Simulation summary

At the r²SCAN+rVV10 level, a cubic Ge (110)/perovskite LaLuO3 (100) junction shows a W_sep of 1.42 J m⁻², a shortest film–substrate distance of 1.88 angstrom and an interfacial dipole of 1.74 eV.

At the r²SCAN+rVV10 level, an orthorhombic Ag2BaSnS4 (001)/cubic CdTe (110) junction shows a W_sep of 0.272 J m⁻², a shortest film–substrate distance of 2.72 angstrom and an interfacial dipole of 0.0117 eV.

At the r²SCAN+rVV10 level, the Ag (111)/Ti-terminated Ti3SiC2 (0001) interface shows a W_sep of 3.22 J m⁻², a metal–substrate work of adhesion W_a (not exceeding 2σ_metal) of 2.48 J m⁻², an equilibrium wetting angle θ_eq of 0 deg and an interfacial separation of 2.43 angstrom.

At the r²SCAN+rVV10 level, P63/mmc Re(10-10) on I4/m Nb5Se4(110) shows a W_sep of 2.47 J m⁻², a shortest film–substrate distance of 2.53 angstrom and a work function difference (Re minus Nb5Se4) of 1.02 eV.

According to r²SCAN+rVV10, the W (110)/Ta-terminated tungsten carbide-structured TaN (0001) interface has a W_sep of 6.88 J m⁻², a metal–substrate work of adhesion W_a (not exceeding 2σ_metal) of 6.88 J m⁻², an equilibrium wetting angle θ_eq of 40.7 deg and an interfacial separation of 2.38 angstrom.

According to r²SCAN+rVV10, a hexagonal Cd (10-10)/monoclinic Ba2ZnO3 (001) junction (remark: this method failed a lab check: work of separation) has a W_sep of 0.820 J m⁻².

At the r²SCAN+rVV10 level, a tetragonal BaNb7O9 (001)/tetragonal Ta2Ni (110) junction shows a W_sep of 2.86 J m⁻², a shortest film–substrate distance of 2.09 angstrom and a work function difference (BaNb7O9 minus Ta2Ni) of -0.94 eV.

At the r²SCAN+rVV10 level, a rhombohedral RbNdO2 (10-14)/tetragonal InGaP2 (100) [zincblende (110)] junction, lattice match 2 shows a W_sep of 0.687 J m⁻², a shortest film–substrate distance of 2.14 angstrom and an interfacial dipole of -2.64 eV.